Simulation summary

crystal & symmetry & functional & result \\
\hline
AuLaN & P4/nmm & PET-MAD-S 1.6 (machine-learned potential) & unit-cell volume (Z = 2) 109.3 Å³ \\
GeSnO4 & P21 & SevenNet-0 (machine-learned potential) & unit-cell volume 233.2 Å³; number of formula units Z 2; volume per atom 19.43 Å³ \\
In4PAsSb2 & Ama2 & PET-OMAD-S (machine-learned potential) & unit-cell volume 976.2 Å³; number of formula units Z 4 \\
WC-type ruthenium monoboride & - & r2SCAN & unit-cell volume (2 atoms) 20.10 Å³; volume per atom 10.05 Å³ \\